monoclinic SnSi2N4 (Pm, #6), Cr_Si center (site 3 of 4), 1 in 8 by GGA-PBEsol (remark: doubtful: two programs disagree under PBEsol) -> maximum atom-resolved spin moment 1.707 Bohr magnetons
CrSCl (chromium thiochloride), two-dimensional structure, two layers, turned 180°, Cl over Cl by LAK -> maximum atom-resolved spin moment 3.092 Bohr magnetons